Calculated properties

In2CuO4 (P4/ncc) by SevenNet-0 (machine-learned potential) (remark: not the ground state) => unit-cell volume 351.2 Å³, number of atoms in the cell 28
TiWBr6 (P42/m) by r²SCAN+U => unit-cell volume (Z = 2) 541.0 Å³, volume per atom 33.81 Å³
CdGa2S4 (C2) by HSEsol => unit-cell volume 622.7 Å³, number of formula units Z 4
NbCr2 (I41/amd) by r2SCAN meta-GGA => unit-cell volume 164.1 Å³, number of formula units Z 4
Fe3CoNi2 (Pmmm) by DFT (PBE) => unit-cell volume (6 atoms) 67.98 Å³, volume per atom 11.33 Å³
Ti6Si2P (P-62m) by r2SCAN meta-GGA => unit-cell volume (Z = 1) 137.6 Å³
L12 TaRh3 by r2SCAN meta-GGA => unit-cell volume (4 atoms) 57.68 Å³, volume per atom 14.42 Å³
MgSiAsP (I212121) by r²SCANh => unit-cell volume (Z = 4) 351.4 Å³, volume per atom 21.96 Å³
Sr2Ga3Al5 (P-4m2) by r2SCAN meta-GGA => unit-cell volume 215.0 Å³, number of formula units Z 1
Pd2InTe (Fm-3m) by r²SCAN+rVV10 => unit-cell volume 301.8 Å³, number of formula units Z 4
CuFeS2 (I-42d) by vdW-DF3-opt2 => unit-cell volume (16 atoms) 279.8 Å³
Li2Ni5Si (Pbam) by r2SCAN meta-GGA => unit-cell volume 166.1 Å³, number of formula units Z 2, volume per atom 10.38 Å³
corundum-type In2S3 by DFT-LDA => unit-cell volume (hexagonal axes) 646.4 Å³, number of atoms in the cell 30, volume per atom 21.55 Å³
ZrTiPd2 (P4/mmm) by DFT (PBEsol) => unit-cell volume 66.32 Å³, number of formula units Z 1
TiMo4Ge3 (I4/mmm) by BEEF-vdW => unit-cell volume 248.2 Å³, number of atoms in the cell 16
BaSr2Ti3O9 (P-3m1) by SevenNet-0 (machine-learned potential) => unit-cell volume 188.4 Å³, number of formula units Z 1
Mg2Te3O8 (C2/c) by HSE06+D3 => unit-cell volume (52 atoms) 726.4 Å³
cubic CsPbF3 by r²SCAN+rVV10 => unit-cell volume (5 atoms) 110.7 Å³
YMnO3 (Cc) by r²SCAN+U+rVV10 => unit-cell volume 228.0 Å³, number of formula units Z 4
Si4BiAs5 (Cm) by r²SCAN+rVV10 => unit-cell volume 504.8 Å³, number of atoms in the cell 20, volume per atom 25.24 Å³
Cd3HgZn4Se8 (R3m) by DFT-LDA => unit-cell volume (hexagonal axes) 1164 Å³, number of formula units Z 3
CdI2-type SiS2 by optB86b-vdW => unit-cell volume (Z = 1) 54.78 Å³
diamond-cubic Ge (Fd-3m) by DFT (PBEsol) => unit-cell volume 182.8 Å³, number of atoms in the cell 8, volume per atom 22.85 Å³
ordered Sr0.5Ca0.5F2 (Cmc21) by r²SCAN+rVV10 => unit-cell volume (24 atoms) 372.7 Å³